We ran r2SCAN+rVV10 on Ga2SnSb [I-42d] and found that its Fermi-level DOS projected onto Ga 4s orbitals (per eV per Ga atom) is 0.022, its Fermi-level DOS projected onto Ga 4p orbitals (per eV per Ga atom) is 0.40, its Fermi-level DOS projected onto Sn 5s orbitals (per eV per Sn atom) is 0.011, its Fermi-level DOS projected onto Sn 5p orbitals (per eV per Sn atom) is 0.81, its Fermi-level DOS projected onto Sb 5s orbitals (per eV per Sb atom) is 0.013 and its Fermi-level DOS projected onto Sb 5p orbitals (per eV per Sb atom) is 0.38. When Tm on Ag's site in TmAgSe2 [P212121] is calculated with DD-RSH-CAM (remark: further charges may be stable; 4f levels left out), the (2+/+) level relative to the valence band maximum is 1.78 eV and the (2+/+) level's depth below the conduction band minimum is 0.51 eV. We ran r2SCAN+U on AcCoPaO5 [C2/c] and found that its hole effective mass along [010] is 6.7 m0, its hole effective mass mh* at 11° to the [101] axis is 11 m0 and its hole effective mass mh* at 5° to the [101̄] axis is 14 m0. When CaY2Ge4O12 [Cmme] is calculated with DFT (r2SCAN), the electric field gradient Vzz at Ca is 6.01 ×10²¹ V/m², the EFG asymmetry parameter η at the Ca site is 0.32, the magnitude of CQ(Ca) is 5.93 MHz, the highest zero-field quadrupole resonance frequency of the Ca nuclei is 1.26 MHz, the electric field gradient Vzz at Ge is -10.8 ×10²¹ V/m² and the EFG asymmetry parameter η at the Ge site is 0.51. We ran r2SCAN+rVV10 on C₁₄H₁₈ClNO₂ [P1̄, #2] and found that its average atomic basin volume of carbon from Bader analysis is 8.7 Å³, its average atomic basin volume of hydrogen from Bader analysis is 6.7 Å³, its average atomic basin volume of oxygen from Bader analysis is 15.2 Å³, its average atomic basin volume of nitrogen from Bader analysis is 11.8 Å³ and its average atomic basin volume of chlorine from Bader analysis is 31.3 Å³. We ran LAK on Ba₃OS₂ [P3̄m1, #164] (+2.4% axial strain in the [11̄00] direction) and found that its strain energy is 2.095 meV atom⁻¹ and its uniaxial stress (tension positive) is 1.037 GPa. We ran DFT (r2SCAN) on a (011̄3)-oriented surface of Zr₂SrON₂ [P3̄m1, #164] and found that its E_surf is 1.1 J/m^2. We ran r2SCAN+rVV10 and r2SCAN on AgCsO [I4/mmm, #139] and found that its Fröhlich coupling constant α for electrons is 2.05, its electron polaron stabilization energy is 48 meV, its conduction-band polaron mass is 0.60 m0, its hole–LO-phonon Fröhlich coupling αh is 5.23, its stabilisation energy of the hole polaron is 128 meV and its average ħω_LO is 23 meV.